First-principles data

Calculations on Rb3Ac2BiSe6 (space group C2/m, monoclinic) with r2SCAN+rVV10 yield a cell volume of 827.3 Å³ and a number of atoms in the cell of 24.

With PBE, we obtain for Ga5AlAs6 (space group C222, orthorhombic) a cell volume (Z = 2) of 569.1 Å³ and a volume per atom of 23.71 Å³.

Calculations on Sc2NiBi (space group Amm2, orthorhombic) with r2SCAN yield a unit cell volume (Z = 2) of 168.7 Å³.

Calculations on Hf3ZrO8 (space group Pmm2) with PET-MAD-S 1.6 (machine-learned potential) yield a cell volume V of 133.9 Å³ and a number of formula units Z of 1.

Calculations on LuFeCo (space group Imma, orthorhombic) with r2SCAN yield a unit-cell volume of 183.0 Å³ and a number of atoms in the cell of 12.

Calculations on LuScO3 (space group R3c) with HSE06 yield a unit cell volume (hexagonal axes, Z = 6) of 376.6 Å³.

Calculations on Ba2Nb5V3O12 (space group Cmmm) with r2SCAN yield a volume of the conventional unit cell of 542.1 Å³, a number of formula units Z of 2 and a volume per atom of 12.32 Å³.

Calculations on Heusler ScAg2In with LDA yield a unit cell volume (16 atoms) of 286.4 Å³.

Calculations on Mn4Se3S (space group P-43m, cubic) with PBEsol (remark: not the ground state) yield a conventional cell volume of 187.6 Å³ and a number of formula units Z of 1.

Calculations on Rb2TlI3 (space group Immm) with LDA yield a cell volume V (12 atoms) of 510.8 Å³.

Calculations on Zr2TiRu3 (space group P4/mmm, tetragonal) with r2SCAN yield a volume of the unit cell (Z = 1) of 98.16 Å³.

With r2SCAN, we obtain for Ba2AsF (space group R-3m, rhombohedral) a unit cell volume (hexagonal axes, Z = 3) of 360.5 Å³.